DFT results

- SrCaPdCu (Amm2): r2SCAN Sr 4d PDOS at E$_{F}$ (states/eV/Sr atom) 0.47, Ca 3d PDOS at E$_{F}$ (states/eV/Ca atom) 0.29, Pd 4d PDOS at E$_{F}$ (states/eV/Pd atom) 0.11, Cu 3d PDOS at E$_{F}$ (states/eV/Cu atom) 0.044
- Au$_{2}$HgGeS$_{3}$Se (Cm): PET-OMAD-S (machine-learned potential) (remark: without LO-TO splitting) highest phonon wavenumber at q = 0 (without LO–TO splitting) 367 cm⁻¹
- C$_{6}$H$_{6}$IAs (P2$_{1}$/m): HISS calculated min. direct gap 3.695 eV, hole effective mass (harmonic mean over directions) 2.631 m0
- Ge0.9375Sn0.0625/AlAs on Ge(110): HSE06 + spin-orbit coupling (remark: this method failed a lab check: barrier for electrons) band offset CBM(AlAs) − CBM(Ge$_{0.9375}$Sn$_{0.0625}$) 0.0832 eV